Formula; Space group; Case; Functional; Remark; Result
Ba3Se2S; Immm; electrons; HSE06 + SOC; -; "900 K Seebeck coefficient when doped to 1e+18 carriers per cubic centimeter -638 μV/K; 900 K Seebeck coefficient when doped to 1e+19 carriers per cubic centimeter -440 μV/K; 900 K Seebeck coefficient when doped to 1e+20 carriers per cubic centimeter -246 μV/K; 900 K Seebeck coefficient when doped to 1e+21 carriers per cubic centimeter -89 μV/K"
LiFeF6; R-3, #148; -; LDA+U; doubtful: it relaxed to a cell whose proportions differ from the given one's by over 8%; lowest zone-centre optic mode frequency (negative when imaginary) 152.5 cm-1